Simulation summary

DFT-r2SCAN predicts that La2Zn2Ga [C2/m] has a second-order elastic constant C44 of 43.4 GPa, a second-order elastic constant C55 of 12.5 GPa, a second-order elastic constant C66 of 25.0 GPa, a second-order elastic constant C15 of -3.5 GPa, a second-order elastic constant C25 of 2.2 GPa and a second-order elastic constant C35 of 2.1 GPa. r2SCAN+rVV10 gives RbAg2AuS2 [C2/m] a second-order elastic constant C46 of -5.9 GPa. DFT-r2SCAN gives Y7Au2Te2 [Imm2] a second-order elastic constant C44 of 26.7 GPa, a second-order elastic constant C55 of 35.3 GPa and a second-order elastic constant C66 of 47.3 GPa. r2SCAN+rVV10 gives C12H10N2PtS2 [C2/c] a second-order elastic constant C44 of 2.5 GPa, a second-order elastic constant C55 of 2.6 GPa, a second-order elastic constant C66 of 9.9 GPa, a second-order elastic constant C15 of 2.6 GPa, a second-order elastic constant C25 of 2.3 GPa and a second-order elastic constant C35 of -1.7 GPa.